{"formula": "K3LiV2F9", "sg": "C2/m", "xc": "r2SCAN+U", "energy of formation [eV per atom]": -3.2}
{"formula": "Rb3SbF6", "sg": "P21/c, No. 14", "xc": "r2SCAN+rVV10", "energy of formation [eV per atom]": -2.8}
{"formula": "In2AsSb", "sg": "P4/nmm, No. 129", "case": "started as Pmmn", "xc": "PBEsol", "energy of formation [eV per atom]": 0.0}
{"formula": "VTiO4", "sg": "Aem2, No. 39", "xc": "r2SCAN", "energy of formation [eV per atom]": -2.9}